With r2SCAN, we obtain for Sr3Ca12La (P4/mmm) a D(EF) of 1.03 per eV per atom.
With r2SCAN, we obtain for Ta2C (Pnnm, no. 58) a D(EF) of 0.23 per eV per atom.
With r2SCAN, we obtain for Sr3Ag4Ge2 (C2/m, no. 12) a D(EF) of 0.47 per eV per atom.
With r2SCAN, we obtain for Ba8PdAu4 (R-3m, no. 166) a D(EF) of 0.68 per eV per atom.
Calculations on NbFe2B2 (I4/mmm, no. 139) with r2SCAN yield a D(EF) of 0.39 per eV per atom.
Calculations on Sc3Mn2Ga6 (Pnma, no. 62) with r2SCAN yield a D(EF) of 0.44 per eV per atom.
With r2SCAN, we obtain for Ti4MoTe4 (I4/m, no. 87) a D(EF) of 0.23 per eV per atom.
Calculations on BaSrBiO4 (I4mm) with r2SCAN yield a D(EF) of 0.10 per eV per atom.
Calculations on Sc3Pt2Au3 (P-62m, no. 189) with r2SCAN yield a D(EF) of 0.71 per eV per atom.
With r2SCAN, we obtain for Sc2RhGa3 (Fmmm, no. 69) a D(EF) of 0.45 per eV per atom.
Calculations on ordered Ta0.5Nb0.5Zn (P4/mmm, no. 123) with r2SCAN yield a D(EF) of 0.41 per eV per atom.
With r2SCAN, we obtain for Co4CuAl12 (C2/m, no. 12) a D(EF) of 0.24 per eV per atom.